DFT results

r²SCAN predicts that a random alloy of Gd1.75Bi0.25Sn2O7 [Fd-3m] has an enthalpy of mixing of -1.0 meV atom⁻¹, a mixing enthalpy interaction parameter of -0.052 eV per shared site, a total spin moment per atom of 0.00 μ_B/atom, a density ρ of 7.77 g/cm3 and a V/V_Vegard − 1 of 0.0 %.
HSE06 gives the (010) surface of WTi2VC4 [C2/m] (4.5 Å film) a computed bandgap energy of 0.00 eV.
HSE06 gives AlO (aluminum monoxide) [No. 139] a computed bandgap energy of 3.70 eV.
r²SCAN+rVV10 gives TlIn2NpCl6 [No. 12] a magnitude of the Np spin magnetic moment with spin-orbit coupling of 3.53 μB.
r²SCAN+rVV10 predicts that CsBiN [No. 12] has a spectral position of the reflectivity minimum of 460 nm and a dip reflectance of 24 %.
r²SCAN + SOC predicts that n-type carriers in BaYS2F [No. 123] has a maximum S²σ/τ at 300 K of 3.8 ×10¹⁰ W/(m K² s), a maximum S²σ/τ at 600 K of 12 ×10¹⁰ W/(m K² s) and a maximum S²σ/τ at 900 K of 25 ×10¹⁰ W/(m K² s).
r²SCAN gives CuInTeO6 [No. 102] a computed smallest direct band-gap energy E_g,dir of 0.88 eV and a computed SOC-corrected band gap of 0.70 eV.
HSE06 gives the (01-12) surface of 51R-SiC [R3m] (ending in C (out of Si3C3) over SiC (out of Si5C5), Si2C2 (out of Si3C3), half a plane of Si2C2 and Si2C2, from the bulk band edges) a CBM depth below vacuum of 3.35 eV. In the lab, SiC (4H, P63mc) shows a surface electron affinity of 3.7 eV.